## tin(IV) fluoride (space group Ccce, no. 68)
r2SCAN+rVV10 results
electron occupation of the 5s subshell per tin atom: 0.6
barycentre of the filled part of the Sn 5s band referenced to the valence band edge Ev: -5.84 eV
electron occupation of the 5p subshell per tin atom: 0.7
barycentre of the filled part of the Sn 5p band referenced to the valence band edge Ev: -3.50 eV
electron occupation of the 2p subshell per fluorine atom: 5.6
barycentre of the filled part of the F 2p band referenced to the valence band edge Ev: -1.68 eV

## TaCo3 (space group R-3m)
DFT (r2SCAN) results
electron occupation of the 5d subshell per tantalum atom: 4.1
occupied Ta 5d band center relative to the Fermi level: -3.15 eV
electron occupation of the 3d subshell per cobalt atom: 7.9
occupied Co 3d band center relative to the Fermi level: -1.97 eV

## La5Ir2Au2 (space group Cmce, no. 64)
DFT (r2SCAN) results
electron occupation of the 5d subshell per gold atom: 9.6
occupied Au 5d band center relative to the Fermi level: -5.02 eV

## SbCNS3F6 (space group P-1, no. 2)
r2SCAN+rVV10 results
electron occupation of the 5s subshell per antimony atom: 0.6
barycentre of the filled part of the Sb 5s band referenced to the valence band edge Ev: -9.58 eV
electron occupation of the 5p subshell per antimony atom: 0.8
barycentre of the filled part of the Sb 5p band referenced to the valence band edge Ev: -6.42 eV
electron occupation of the 2p subshell per carbon atom: 2.1
barycentre of the filled part of the C 2p band referenced to the valence band edge Ev: -6.57 eV

## Rb3Sb2OCl10 (space group I4/mmm, no. 139)
r2SCAN+rVV10 results
electron occupation of the 4p subshell per rubidium atom: 6.0
occupied Rb 4p band center relative to the Fermi level: -10.36 eV
electron occupation of the 5s subshell per antimony atom: 1.3
occupied Sb 5s band center relative to the Fermi level: -9.97 eV
electron occupation of the 5p subshell per antimony atom: 1.4
occupied Sb 5p band center relative to the Fermi level: -5.78 eV

## Ba11Os4O24 (space group I41/a, no. 88)
DFT (r2SCAN) results
electron occupation of the 5p subshell per barium atom: 5.9
barycentre of the filled part of the Ba 5p band referenced to the valence band edge Ev: -11.97 eV
electron occupation of the 5d subshell per osmium atom: 4.9
barycentre of the filled part of the Os 5d band referenced to the valence band edge Ev: -5.70 eV
electron occupation of the 2p subshell per oxygen atom: 5.0
barycentre of the filled part of the O 2p band referenced to the valence band edge Ev: -3.26 eV

## CrNbTe5 (space group P21/m, no. 11)
r2SCAN+rVV10 results
electron occupation of the 3d subshell per chromium atom: 4.9
occupied Cr 3d band center relative to the Fermi level: -2.19 eV
electron occupation of the 4d subshell per niobium atom: 4.3
occupied Nb 4d band center relative to the Fermi level: -3.01 eV
electron occupation of the 5s subshell per tellurium atom: 1.8
occupied Te 5s band center relative to the Fermi level: -11.53 eV

## Sr3La3Si4 (space group Amm2, no. 38)
DFT (r2SCAN) results
electron occupation of the 5d subshell per lanthanum atom: 2.3
occupied La 5d band center relative to the Fermi level: -1.40 eV
electron occupation of the 4f subshell per lanthanum atom: 0.1
occupied La 4f band center relative to the Fermi level: -1.02 eV
electron occupation of the 3p subshell per silicon atom: 3.3
occupied Si 3p band center relative to the Fermi level: -1.71 eV

## PbBAsS4 (space group P21, no. 4)
r2SCAN+rVV10 results
electron occupation of the 6s subshell per lead atom: 1.9
barycentre of the filled part of the Pb 6s band referenced to the valence band edge Ev: -6.72 eV
electron occupation of the 6p subshell per lead atom: 1.5
electron occupation of the 2p subshell per boron atom: 2.3
electron occupation of the 4s subshell per arsenic atom: 1.8
barycentre of the filled part of the As 4s band referenced to the valence band edge Ev: -9.75 eV

## TlInPuCl6 (space group Pc, no. 7)
r2SCAN+U results
electron occupation of the 6s subshell per thallium atom: 2.0
barycentre of the filled part of the Tl 6s band referenced to the valence band edge Ev: -3.18 eV
electron occupation of the 6p subshell per thallium atom: 0.6
electron occupation of the 5s subshell per indium atom: 1.9
barycentre of the filled part of the In 5s band referenced to the valence band edge Ev: -1.44 eV
electron occupation of the 5p subshell per indium atom: 0.6

## RaHCl3 (space group P21/c, no. 14)
r2SCAN+rVV10 results
electron occupation of the 1s subshell per hydrogen atom: 0.5
barycentre of the filled part of the H 1s band referenced to the valence band edge Ev: -5.15 eV
electron occupation of the 3p subshell per chlorine atom: 5.7
barycentre of the filled part of the Cl 3p band referenced to the valence band edge Ev: -1.11 eV

## SrCuScSe3 (space group Cmcm, no. 63)
DFT (r2SCAN) results
electron occupation of the 3d subshell per copper atom: 9.7
barycentre of the filled part of the Cu 3d band referenced to the valence band edge Ev: -2.20 eV
electron occupation of the 3d subshell per scandium atom: 1.7
electron occupation of the 4p subshell per selenium atom: 5.0
barycentre of the filled part of the Se 4p band referenced to the valence band edge Ev: -3.09 eV

## Li2PtBr6 (space group P-31m, no. 162)
r2SCAN+rVV10 results
electron occupation of the 5d subshell per platinum atom: 8.3
barycentre of the filled part of the Pt 5d band referenced to the valence band edge Ev: -3.39 eV
electron occupation of the 4p subshell per bromine atom: 5.4
barycentre of the filled part of the Br 4p band referenced to the valence band edge Ev: -1.74 eV

## La2YNi4Ga2 (space group C2/m)
DFT (r2SCAN) results
electron occupation of the 5d subshell per lanthanum atom: 2.4
occupied La 5d band center relative to the Fermi level: -2.18 eV
electron occupation of the 4f subshell per lanthanum atom: 0.2
occupied La 4f band center relative to the Fermi level: -1.60 eV
electron occupation of the 4d subshell per yttrium atom: 1.9
occupied Y 4d band center relative to the Fermi level: -2.33 eV

## KFe2(PO4)2 (space group P21/c, no. 14)
r2SCAN+U results
electron occupation of the 3p subshell per potassium atom: 6.0
barycentre of the filled part of the K 3p band referenced to the valence band edge Ev: -12.97 eV
electron occupation of the 3d subshell per iron atom: 5.9
barycentre of the filled part of the Fe 3d band referenced to the valence band edge Ev: -5.25 eV
electron occupation of the 3p subshell per phosphorus atom: 1.0
barycentre of the filled part of the P 3p band referenced to the valence band edge Ev: -6.64 eV

## LuNiBC (space group P4/nmm)
DFT (r2SCAN) results
electron occupation of the 2p subshell per carbon atom: 3.3
occupied C 2p band center relative to the Fermi level: -3.13 eV

## HfCu2Ag (space group Fm-3m, no. 225)
DFT (r2SCAN) results
electron occupation of the 5d subshell per hafnium atom: 3.4
occupied Hf 5d band center relative to the Fermi level: -2.35 eV
electron occupation of the 3d subshell per copper atom: 9.7
occupied Cu 3d band center relative to the Fermi level: -3.21 eV
electron occupation of the 4d subshell per silver atom: 9.7
occupied Ag 4d band center relative to the Fermi level: -5.20 eV

## C11H12N2O3S (space group P-1, no. 2)
r2SCAN+rVV10 results
electron occupation of the 2p subshell per nitrogen atom: 3.7
barycentre of the filled part of the N 2p band referenced to the valence band edge Ev: -6.07 eV
electron occupation of the 3p subshell per sulfur atom: 4.4
barycentre of the filled part of the S 3p band referenced to the valence band edge Ev: -1.11 eV

## Pd2CuZn5 (space group I4/mmm, no. 139)
DFT (r2SCAN) results
electron occupation of the 4d subshell per palladium atom: 9.6
occupied Pd 4d band center relative to the Fermi level: -3.34 eV
electron occupation of the 3d subshell per copper atom: 9.8
occupied Cu 3d band center relative to the Fermi level: -3.34 eV
electron occupation of the 3d subshell per zinc atom: 10
occupied Zn 3d band center relative to the Fermi level: -7.72 eV

## CuMnInTe3 (space group Cm, no. 8)
r2SCAN+rVV10 results
electron occupation of the 5p subshell per indium atom: 1.7
electron occupation of the 5s subshell per tellurium atom: 1.7
barycentre of the filled part of the Te 5s band referenced to the valence band edge Ev: -11.42 eV
electron occupation of the 5p subshell per tellurium atom: 4.6
barycentre of the filled part of the Te 5p band referenced to the valence band edge Ev: -2.95 eV

## SrMgBiI (space group R-3m, no. 166)
r2SCAN+rVV10 results
electron occupation of the 6s subshell per bismuth atom: 1.8
barycentre of the filled part of the Bi 6s band referenced to the valence band edge Ev: -10.22 eV
electron occupation of the 6p subshell per bismuth atom: 5.0
barycentre of the filled part of the Bi 6p band referenced to the valence band edge Ev: -1.62 eV
electron occupation of the 5p subshell per iodine atom: 5.7
barycentre of the filled part of the I 5p band referenced to the valence band edge Ev: -2.84 eV

## LaCo2In5 (space group Immm)
DFT (r2SCAN) results
electron occupation of the 5s subshell per indium atom: 1.1
occupied In 5s band center relative to the Fermi level: -5.78 eV
electron occupation of the 5p subshell per indium atom: 2.1
occupied In 5p band center relative to the Fermi level: -3.29 eV

## YRhCu4 (space group F-43m, no. 216)
DFT (r2SCAN) results
electron occupation of the 4d subshell per yttrium atom: 2.3
occupied Y 4d band center relative to the Fermi level: -2.87 eV
electron occupation of the 4d subshell per rhodium atom: 8.6
occupied Rh 4d band center relative to the Fermi level: -1.72 eV
electron occupation of the 3d subshell per copper atom: 9.7
occupied Cu 3d band center relative to the Fermi level: -3.20 eV

## EuZn2Si2O7 (space group Cmcm)
DFT (r2SCAN) results
electron occupation of the 3p subshell per silicon atom: 0.9
occupied Si 3p band center relative to the Fermi level: -8.41 eV
electron occupation of the 2p subshell per oxygen atom: 5.2
occupied O 2p band center relative to the Fermi level: -6.92 eV